Computed values

Compound; Symmetry; System; Method; Result
Zr7Cr; Cmmm; on the lattice of Ta7Cr; PBEsol; frequency of the lowest Γ-point optical mode (negative values denote imaginary frequencies) 73.57 cm^-1
tetragonal Ti2Ca3O7; I4/mmm; negative charge carriers (e⁻); r2SCAN + spin-orbit coupling; "S (300 K, doping 1e+18 cm⁻³) -519 μV/K; S (300 K, doping 1e+19 cm⁻³) -322 μV/K; S (300 K, doping 1e+20 cm⁻³) -141 μV/K; S (300 K, doping 1e+21 cm⁻³) -28 μV/K"
(01-12)-oriented rhombohedral CdK6As2Se surface; R-3m; -; r2SCAN+rVV10; surface formation energy 0.24 J m⁻²
CoGa4Al; I4/mcm; (100) surface, no spin; r2SCAN; surface formation energy 1.06 J m⁻²